formula, space group, system, functional, remark, result
Ra3CaAm2O9, No. 164, -, r2SCAN, -, E_above_hull 0.0 meV/atom; cohesive energy 5.36 eV/atom; density 8.91 g/cm3; formation energy with SOC -3.003 eV/atom
Ti3Ru, Immm, (013) surface, r2SCAN, -, surface energy σ 2.28 J/m^2
RbLiSrI4, No. 11, -, r2SCAN+rVV10, -, Vzz at the Rb nucleus -2.02 ×10²¹ V/m²; EFG asymmetry parameter η at the Rb site 0.36; modulus of the rubidium nuclear quadrupole coupling e²Qq/h 6.53 MHz; highest-frequency Rb NQR line 3.33 MHz; Vzz at the Li nucleus -0.026 ×10²¹ V/m²; EFG asymmetry parameter η at the Li site 0.51
CsRbEu2Sb2, No. 99, -, HSE06, -, calculated Eg^dir 1.48 eV
PdTe2Br6, No. 2, at a pressure of 6 GPa, r2SCANh, -, calculated minimum vertical band gap 1.702 eV
LiPdH, No. 123, -, r2SCAN with the coupling to phonons, -, "γ (r2SCAN, with SOC correction if any) 1.38 mJ/(mol K²)"
LaOs2B2, No. 70, -, r2SCAN, -, average interband ε₂ between 800 and 2500 nm 23
oldhamite (CaS), -, N substitutional on S, r2SCAN with HSE06 band edges, further charges may be stable, "zero-phonon line (ZPL) for electron capture at q = 0 2.01 eV; lattice relaxation energy for electron capture by the 0 charge state 0.76 eV; average vibrational quantum for electron capture by a centre of charge 0 29 meV; lower-bound estimate of the Huang–Rhys parameter S for electron trapping in charge state 0 26.1; classical barrier for nonradiative electron capture in the 0 charge state 0.51 eV; Eem (radiative e⁻ capture, initial charge 0) 1.24 eV"
TlNdSe2, R-3m, -, r2SCAN+SOC, -, undoped a-axis Seebeck coefficient at 900 K 29 μV K⁻¹; thermoelectric power of the undoped crystal parallel to the c axis at 900 K 784 μV K⁻¹
Sr2TbAlSe5, No. 36, Si substitutional on Al, r2SCAN+rVV10 with HSE06 band edges, -, unpaired-electron count n_unp at a net charge of +1 0.00; unpaired-electron count n_unp at a net charge of 0 1; unpaired-electron count n_unp at a net charge of -1 0.00
Mn4B3, No. 62, -, r2SCAN, -, formation enthalpy -0.32 eV/atom
Ca2MgPd4Ga3, No. 115, -, r2SCAN, -, product of resistivity and electron mean free path along the least favourable axis 20.3 ×10⁻¹⁶ Ω m²
Ni2WO6, No. 147, -, r2SCAN+U, -, atomic volume 13.1 Å³/atom
ordered MgTe0.25Se0.75, No. 160, -, r2SCAN and r2SCAN+rVV10, signs depend on the cell's orientation, ionic contribution to the clamped EO tensor element r13 -0.23 pm/V; ionic contribution to the clamped EO tensor element r22 0.49 pm/V; ionic contribution to the clamped EO tensor element r51 -0.35 pm/V; ionic contribution to the clamped EO tensor element r33 0.93 pm/V
TiTa2NiAl8, No. 69, "Fmmm-type order, 100% pairs of dissimilar atoms", GAM, doubtful: it includes the strain energy of another functional's geometry, total-energy difference E − E(ordered Pmm2) 10.15 meV/atom
C-type AlP3O9, Cc, -, r2SCAN, -, elastic constant C44 60.1 GPa; elastic constant C55 71.5 GPa; elastic constant C66 84.2 GPa; elastic constant C15 -20.2 GPa; elastic constant C25 -6.7 GPa; elastic constant C35 0.6 GPa